Calculated properties

| Formula | Symmetry | Theory | Reflectivity for light of wavelength 450 nm [%] | Reflectivity for light of wavelength 550 nm [%] | Reflectivity for light of wavelength 633 nm [%] | Reflectivity for light of wavelength 650 nm [%] |
|---|---|---|---|---|---|---|
| Hf2CAs | R3m | r2SCAN | 42 | 40 | 38 | 39 |
| Sc5HfZn4 | P4/mmm, No. 123 | r2SCAN | 47 | 47 | 48 | 49 |
| La4ZnAl3 | P4/mmm, No. 123 | r2SCAN | 68 | 60 | 58 | 59 |
| La2Y2Au3 | I213, No. 199 | r2SCAN | 56 | 67 | 69 | 68 |
| La2AsBr2 | P-3m1, No. 164 | r²SCAN+rVV10 | 24 | 16 | 14 | 15 |
| Nb6NiRh | Pm-3 | r2SCAN | 67 | 66 | 66 | 66 |
| YBiS | P4/nmm, No. 129 | r²SCAN+rVV10 | 34 | 35 | 67 | 68 |
| BaIr4Ga6 | P-6m2, No. 187 | r2SCAN | 55 | 61 | 64 | 64 |
| Y6Mg5Bi | Immm | r2SCAN | 54 | 54 | 57 | 58 |
| SrSc4S6 | Cmcm, No. 63 | r2SCAN | 23 | 14 | 10 | 10 |
| Hf2TiPtN | P4/mmm | r2SCAN | 48 | 46 | 51 | 52 |
| luzonite (Cu3AsS4) | - | r2SCAN | 32 | 30 | 29 | 29 |
| LaY2Au6 | Immm | r2SCAN | 43 | 43 | 54 | 55 |
| Sr2Pt7GaP3 | I-4m2 | r2SCAN | 45 | 50 | 56 | 57 |
| Sc4Ni2PdZn | R-3m, No. 166 | r2SCAN | 38 | 38 | 38 | 39 |
| Ba4Ag3Al | Pmm2, No. 25 | r2SCAN | 38 | 49 | 58 | 60 |